First-principles data

r2SCAN meta-GGA gives Hg2Cd4S3Se3 [P3m1] (remark: without LO-TO splitting) a top zone-centre optical mode of 286 1/cm.
MACE-MPA-0 (machine-learned potential) gives Cd1 F4 Rb2 [I4/mmm] (remark: without LO-TO splitting) a top zone-centre optical mode of 380 1/cm.
PET-OMat-S (machine-learned potential) predicts that Cu3In2ScO6 [C2/m] (remark: without LO-TO splitting) has a top zone-centre optical mode of 643 1/cm.
HSE06 hybrid DFT predicts that O8 V2 Zn3 [P-1] (under an applied pressure of 15 GPa) (remark: without LO-TO splitting) has a top zone-centre optical mode of 940 1/cm.
DFT (PBEsol) predicts that AlB4P5 [R3m] (remark: without LO-TO splitting) has a top zone-centre optical mode of 782 1/cm.
MACE-MPA-0 (machine-learned potential) predicts that ZnGa4As4S [R3m] (remark: without LO-TO splitting) has a top zone-centre optical mode of 318 1/cm.
PET-OMat-S (machine-learned potential) predicts that Al3 P1 Sb2 [P3m1] (in the Ga3PSb2 lattice) (remark: without LO-TO splitting) has a top zone-centre optical mode of 407 1/cm.
SevenNet-0 (machine-learned potential) predicts that Nb1 W3 [Immm] (under an applied pressure of 4 GPa) (remark: without LO-TO splitting) has a top zone-centre optical mode of 192 1/cm.
r2SCAN meta-GGA gives MgYAu2Cd2 [P-3m1] (+1.5% biaxial strain in the (0001) plane, other dimensions held) (remark: without LO-TO splitting) a top zone-centre optical mode of 224 1/cm.
DFT (PBEsol) gives Ni2 Sn3 [P-3m1] (in the Ni2In3 lattice) (remark: without LO-TO splitting) a top zone-centre optical mode of 193 1/cm.
r2SCAN meta-GGA gives Cu1 Ge1 S7 Y3 [P63] (remark: without LO-TO splitting) a top zone-centre optical mode of 425 1/cm.
r²SCAN+rVV10 gives C12H10CdN2O4 [I4122] (remark: without LO-TO splitting) a top zone-centre optical mode of 3180 1/cm.